{"formula": "LaAg2Al2", "sg": "I4/mmm, #139", "xc": "SevenNet-l3i5 (machine-learned potential)", "isotropic shear modulus μ (Hill approximation) [GPa]": 19.55, "isotropic Young's modulus in the Voigt–Reuss–Hill (VRH) scheme [GPa]": 53.72, "elastic modulus C11 [GPa]": 87.04, "elastic modulus C12 [GPa]": 55.21, "elastic modulus C13 [GPa]": 66.64, "elastic modulus C33 [GPa]": 93.38}
{"formula": "HfTi3Fe4", "sg": "P4/mmm, #123", "xc": "r2SCAN meta-GGA", "real part ε1 of the complex permittivity for 633 nm light": 22, "imaginary dielectric function ε2(633 nm)": 35}
{"formula": "HoFeAl5", "sg": "P4/mmm, #123", "xc": "r2SCAN meta-GGA", "ρ [g/cm³]": 4.88, "formation energy ΔEcp relative to the most competing phases [meV per atom]": 27, "DOS at EF [per eV per atom]": 0.28}
{"formula": "Nb5Si3 on ZnO(0001)", "xc": "r2SCAN meta-GGA", "interface energy [J/m2]": -0.09}
{"formula": "Ti2RuNi2Si5", "sg": "I4mm, #107", "case": "I4mm atomic arrangement with 56% mixed pairs", "xc": "DFT (PBEsol)", "formation energy from the elements [eV atom⁻¹]": -0.51}
{"formula": "SrHf(AsO4)2", "sg": "C2/m, #12", "case": "free holes", "xc": "r2SCAN+SOC", "highest power factor normalised by the relaxation time at 300 K [×10¹⁰ W/(m K² s)]": 14, "highest power factor normalised by the relaxation time at 600 K [×10¹⁰ W/(m K² s)]": 21, "highest power factor normalised by the relaxation time at 900 K [×10¹⁰ W/(m K² s)]": 24}
{"formula": "Hf3N4", "sg": "C2/m, #12", "case": "Hf self-interstitial (Hf_i), at the allowed chemical potentials that minimize its formation energy", "xc": "r2SCAN with HSE06 band edges", "remark": "further charges may be stable", "formation energy at the VBM for charge state +4 [eV]": -6.25, "formation energy at the VBM for charge state +3 [eV]": -4.64, "formation energy at the VBM for charge state +2 [eV]": -3.01, "formation energy at the VBM for charge state +1 [eV]": -1.14, "formation energy at the VBM for charge state 0 [eV]": 0.74}
{"formula": "full-Heusler MnIr2Si", "xc": "r2SCAN meta-GGA", "mean atomic volume [Å^3/atom]": 13.5}
{"formula": "Na8AmSi6O18", "sg": "R-3m, #166", "xc": "r2SCAN meta-GGA", "μ_Am [Bohr magnetons]": 4.58}
{"formula": "wolframite-type MgMoO4", "sg": "P2/c, #13", "case": "Cl-for-O substitution (ClO), Wyckoff site 4g, x = 0.28, y = 0.39, z = 0.06, growth conditions minimizing the defect's E_form", "xc": "r2SCAN with HSE06 band edges", "remark": "further charges may be stable", "formation energy at the VBM for charge state +1 [eV]": -1.32, "formation energy at the VBM for charge state 0 [eV]": 1.73}
{"formula": "Ga4SnSe7", "sg": "Pc, #7", "xc": "r2SCAN+rVV10 and r2SCAN", "remark": "signs depend on the cell's orientation", "d11 [pC/N]": 0.3, "d12 [pC/N]": -0.1, "d13 [pC/N]": 0.9, "d15 [pC/N]": -1.1, "d24 [pC/N]": -0.5, "d26 [pC/N]": 5.3}
{"formula": "CH3F", "sg": "P21/c", "xc": "HSE06+D3", "computed energy band gap [eV]": 8.96}